{"formula": "Ge2La6MgS14", "sg": "P3", "case": "holes", "xc": "HSE06+SOC", "Seebeck coefficient at 600 K (doping 1e+18 per cm³) [μV/K]": 588, "Seebeck coefficient at 600 K (doping 1e+19 per cm³) [μV/K]": 391, "Seebeck coefficient at 600 K (doping 1e+20 per cm³) [μV/K]": 208, "Seebeck coefficient at 600 K (doping 1e+21 per cm³) [μV/K]": 72}
{"formula": "Ga2S4Zn", "sg": "P-3m1", "case": "at 2 GPa", "xc": "rev-vdW-DF2", "calculated smallest direct gap [eV]": 0.679}
{"formula": "SbSn2Ti5", "sg": "Pbam", "xc": "r2SCAN meta-GGA", "plasma frequency [eV]": 2.14, "rms Fermi velocity [×10⁵ m/s]": 2.34, "resistivity times mean free path [×10⁻¹⁶ Ω m²]": 26.0, "lowest plasma frequency [eV]": 2.03, "highest plasma frequency [eV]": 2.23, "resistivity times mean free path along best axis [×10⁻¹⁶ Ω m²]": 24.3}
{"formula": "SrZnO2(001) (Pnma) covered by SrAg5(0001) (P6/mmm)", "xc": "r2SCAN+rVV10", "shortest distance across [Å]": 2.34, "interface dipole [eV]": 0.534}